MgZrGa6 (P4/mmm) by N12 -> heat of formation -0.37 eV per atom
Zr6CoAs2 (P-62m, hexagonal) by r2SCAN+rVV10 -> B_0 134 GPa
TaPdAu (Imm2, orthorhombic) by DFT (r2SCAN) -> interband imaginary permittivity ε″ at 3 eV 14, interband imaginary permittivity ε″ at 5 eV 13
Sc3CoGe3 (C2/m, monoclinic) by DFT (r2SCAN) -> Sc 3d electron count per atom (filled states) 1.9, band center ε_3d − E_F of occupied Sc states -1.85 eV, Co 3d electron count per atom (filled states) 8.0, band center ε_3d − E_F of occupied Co states -1.87 eV, Ge 4s electron count per atom (filled states) 1.4, band center ε_4s − E_F of occupied Ge states -9.02 eV
Rb3MgF6 (I4/m, tetragonal) by hybrid DFT (HSE06) -> calculated band-gap energy 0.27 eV
Pnma Ni2Si(001) on Pnma K2SO4(010) by r2SCAN+rVV10 -> minimum distance across the interface d_min 2.05 Å, interface dipole Δ 1.96 eV
stibnite Sb2S3 (Pnma) by r2SCAN + spin-orbit coupling -> intrinsic S_aa(900 K) 200 μV/K, undoped b-axis Seebeck coefficient at 900 K -586 μV/K, intrinsic c-axis thermopower at 900 K -2 μV/K
SrAg2SnSe4 (I222) by r2SCAN+rVV10 -> heat of formation -0.80 eV per atom
Hg2Zn3Se2STe2 (P1, triclinic), 54% unlike-species pairs, Cm ordering by DFT (PBEsol) -> a-axis length 4.188 Å, b 7.291 Å, length of lattice vector c 9.387 Å, crystal density 6.608 g/cm^3, mean nearest-neighbor separation 2.486 Å
Zr2(PO4)2(SeO4) (Cc, monoclinic) by r2SCAN + spin-orbit coupling -> VB spin splitting 0.00 meV, spin splitting Δ_CB 0.00 meV
LiMnP2S6 (C2, monoclinic) by hybrid DFT (HSE06) -> calculated minimum direct energy gap 1.03 eV
MgNiAu2O6 (C2/c, monoclinic) by r2SCAN+U -> C46 6.7 GPa